Calculated properties

DFT (r2SCAN) predicts that zirconium titanium carbide (ZrTi2C2) [R-3m, #166] has a volume of the unit cell (hexagonal axes) of 201.6 Å³ and a number of formula units Z of 3.
DFT (PBEsol) predicts that L12 Au3Li has a unit cell volume of 63.18 Å³, a number of formula units Z of 1 and a volume per atom of 15.80 Å³.
HSEsol gives Sr2Si5N8 [Pmn21] a unit cell volume of 357.6 Å³ and a number of atoms in the cell of 30.
DFT (r2SCAN) gives hafnium tin oxide (Hf2Sn2O) [P4/mmm, #123] a unit cell volume (Z = 1) of 97.33 Å³.
DFT (r2SCAN) predicts that In2ScB2N5 [R3m, #160] has a volume of the conventional unit cell (hexagonal axes) of 344.1 Å³, a number of formula units Z of 3 and a volume per atom of 11.47 Å³.
r2SCAN+rVV10 predicts that the Ta-Mo compound Ta6Mo [C2/m, #12] has a cell volume V (Z = 2) of 245.1 Å³.
DFT (r2SCAN) gives Ga5ScN6 [R3] a cell volume (hexagonal axes) of 428.8 Å³ and a number of atoms in the cell of 36.
DFT (PBEsol) gives TaNiRhZn [I-4m2] a cell volume of 108.0 Å³, a number of formula units Z of 2 and a volume per atom of 13.50 Å³.
r2SCAN+rVV10 gives Mg3HgS2Te2 [R3m, #160] a unit-cell volume (hexagonal axes) of 672.0 Å³ and a number of atoms in the cell of 24.
hybrid DFT (HSE06) gives magnesium cadmium mercury selenide (Mg2CdHgSe4) [Cm, #8] a conventional cell volume (16 atoms) of 443.3 Å³.
r2SCAN+rVV10 gives lithium lead bromide (LiPb2Br5) [C2/c, #15] a volume of the conventional unit cell of 894.7 Å³ and a number of atoms in the cell of 32.
B3LYP predicts that zirconium sulfide (ZrS3) [P2_1/m, #11] (remark: it relaxed far from the starting structure) has a conventional cell volume (Z = 2) of 263.8 Å³.
r2SCAN+rVV10 gives rubidium mercury phosphide (Rb2HgP) [R-3m, #166] a unit cell volume (hexagonal axes, Z = 6) of 840.7 Å³ and a volume per atom of 35.03 Å³.
DFT (r2SCAN) predicts that BaPdSn2 [C2/c] has a unit cell volume of 449.6 Å³ and a number of atoms in the cell of 16.
PBE+D3(BJ) predicts that AlB3N3P [P3m1, #156] has a cell volume of 65.98 Å³ and a number of atoms in the cell of 8.
r2SCAN+rVV10 predicts that Sr2Pd2Sn [C2/c] has a volume of the unit cell of 502.0 Å³ and a number of formula units Z of 4.
PET-MAD-S 1.6 (machine-learned potential) gives the La-Pt-Hg-Sn compound La2Pt3HgSn4 [P-4m2, #115] a cell volume V of 234.8 Å³, a number of formula units Z of 1 and a volume per atom of 23.48 Å³.
DFT (PBEsol) gives PdCu2Zn3 [P4/mmm] a unit cell volume (6 atoms) of 76.79 Å³.
PET-OMat-S (machine-learned potential) predicts that ScRbGeCl6 [P312, #149] has a cell volume of 292.8 Å³ and a number of formula units Z of 1.
PBE+D3(BJ) gives MoAsBr [P-6m2] a volume of the unit cell (6 atoms) of 115.3 Å³ and a volume per atom of 19.21 Å³.
DFT (r2SCAN) gives AlAuSeS [P2, #3] a unit cell volume of 162.7 Å³, a number of atoms in the cell of 8 and a volume per atom of 20.34 Å³.
PET-OMAD-S (machine-learned potential) gives yttrium indium nitride (Y2InN3) [P-3m1, #164] a unit cell volume of 164.4 Å³ and a number of formula units Z of 2.
SevenNet-l3i5 (machine-learned potential) gives hafnium zirconium titanium nitride (HfZr2TiN4) [I-4m2, #119] a volume of the unit cell of 184.6 Å³ and a number of formula units Z of 2.
DFT (PBEsol) predicts that Na2CaC2O6 [P1, #1] has a cell volume (Z = 1) of 134.1 Å³ and a volume per atom of 12.19 Å³.